According to r²SCAN+rVV10, CaCuCrTe3 [P21/m] has a C46 of 0.9 GPa. According to DFT-r2SCAN, N10 Si7 Sr1 [Pc] has a C44 of 86.7 GPa, a C55 of 111 GPa, a C66 of 112 GPa, a C15 of -16.1 GPa, a C25 of -16.6 GPa and a C35 of -14.9 GPa. At the r²SCAN+rVV10 level, B6 Cr1 H16 [P-1] shows a C24 of 1.6 GPa, a C25 of -0.1 GPa, a C26 of -0.8 GPa, a C34 of -1.1 GPa, a C35 of 3.1 GPa and a C36 of 0.3 GPa. At the r²SCAN+U level, Na2Ni(SeO4)2·2H2O [P-1] shows a C11 of 110 GPa, a C12 of 33.7 GPa, a C13 of 24.0 GPa, a C22 of 85.5 GPa, a C23 of 30.9 GPa and a C33 of 87.0 GPa. According to DFT-r2SCAN, Ca1 In1 Mg2 [Pmmn] has a C11 of 85.4 GPa, a C12 of 11.7 GPa, a C13 of 28.4 GPa, a C22 of 79.4 GPa, a C23 of 27.9 GPa and a C33 of 40.4 GPa. According to DFT-r2SCAN, Bi1 Fe1 O1 Te2 [P1] has a C24 of -2.9 GPa, a C25 of -2.5 GPa, a C26 of -6.2 GPa, a C34 of 2.1 GPa, a C35 of -4.3 GPa and a C36 of -7.5 GPa. According to DFT-r2SCAN, NiGa2Se4 [P1] has a C44 of 15.9 GPa, a C55 of 35.4 GPa, a C66 of 17.3 GPa, a C14 of 5.0 GPa, a C15 of 2.4 GPa and a C16 of -6.4 GPa. According to r²SCAN+rVV10, Cs1 S4 Si1 Tb1 [P212121] has a C44 of 12.0 GPa, a C55 of 7.2 GPa and a C66 of 16.9 GPa. At the DFT-r2SCAN level, Mn9 Nb2 Y1 [C2/m] shows a C44 of 62.4 GPa, a C55 of 75.2 GPa, a C66 of 76.4 GPa, a C15 of -1.8 GPa, a C25 of -4.9 GPa and a C35 of -6.9 GPa. According to DFT-r2SCAN, BaAg7Al5 [Imm2] has a C11 of 144 GPa, a C12 of 50.6 GPa, a C13 of 53.1 GPa, a C22 of 139 GPa, a C23 of 47.1 GPa and a C33 of 141 GPa. According to r²SCAN+U, Co1 La1 O4 Sr1 [Cmcm] has a C11 of 286 GPa, a C12 of 90.1 GPa, a C13 of 113 GPa, a C22 of 293 GPa, a C23 of 95.0 GPa and a C33 of 283 GPa. At the r²SCAN+rVV10 level, C14H20CoN10O8 [P-1] shows a C45 of 1.0 GPa, a C46 of 1.4 GPa and a C56 of -2.0 GPa. According to r²SCAN+U, O9 P3 V1 [Cc] has a C44 of 46.4 GPa, a C55 of 46.4 GPa, a C66 of 56.2 GPa, a C15 of -13.0 GPa, a C25 of -5.4 GPa and a C35 of -4.3 GPa. According to r²SCAN+rVV10, Ag1 Ba1 Se1 Te2 Y1 [Cmcm] has a C11 of 82.7 GPa, a C12 of 30.9 GPa, a C13 of 25.3 GPa, a C22 of 66.4 GPa, a C23 of 29.5 GPa and a C33 of 90.5 GPa. According to DFT-r2SCAN, HoRh2 [Fd-3m] has a C11 of 237 GPa, a C12 of 140 GPa and a C44 of 84.4 GPa. According to r²SCAN+rVV10, C11H12FIN4O3 [P1] has a C44 of 9.9 GPa, a C55 of 15.6 GPa, a C66 of 7.0 GPa, a C14 of 2.3 GPa, a C15 of 8.4 GPa and a C16 of 4.6 GPa.